Calculated properties

When HfTiSe2Te2 (P2/m) is calculated with MACE-MPA-0 (machine-learned potential), the volume of the unit cell is 170.6 Å³ and the number of atoms in the cell is 6.

We ran PBE on MnCuLi4O4 (P2/m, No. 10) and found that its volume of the unit cell is 98.45 Å³ and its number of atoms in the cell is 10.

When InCr2Ti4Ge (P-4m2, No. 115) is calculated with r2SCAN, the volume of the unit cell (Z = 1) is 131.3 Å³.

When InLuC3N6 (R3, No. 146) is calculated with PBEsol, the volume of the unit cell (hexagonal axes) is 482.4 Å³, the number of formula units Z is 3 and the volume per atom is 14.62 Å³.

We ran r²SCANh on MgGa(CN2)2(OH) (P1, No. 1) and found that its volume of the unit cell is 208.6 Å³ and its number of atoms in the cell is 20.

When IrYF6 (R-3) is calculated with r2SCAN (remark: doubtful: it relaxed to a cell whose proportions differ from the given one's by over 8%), the volume of the unit cell (hexagonal axes, 24 atoms) is 352.9 Å³.

When Ga8PAs3Sb4 (R3m) is calculated with r2SCAN, the volume of the unit cell (hexagonal axes) is 1221 Å³ and the number of atoms in the cell is 48.

We ran r2SCAN on TiY5N6 (C2/m, No. 12) and found that its volume of the unit cell is 327.2 Å³ and its number of formula units Z is 2.

We ran PBEsol on TiZrB (Cm, No. 8) and found that its volume of the unit cell (12 atoms) is 175.4 Å³.

When ZnMgO2 (Cm, No. 8) is calculated with rigid-ion Morse (force field), the volume of the unit cell is 379.0 Å³, the number of formula units Z is 8 and the volume per atom is 11.85 Å³.

When SnPbSr2O6 (I4/m, No. 87) is calculated with PBEsol, the volume of the unit cell is 278.6 Å³ and the number of atoms in the cell is 20.

When Cu3CoYMg (R3m, No. 160) is calculated with PBEsol, the volume of the unit cell (hexagonal axes) is 262.8 Å³ and the number of atoms in the cell is 18.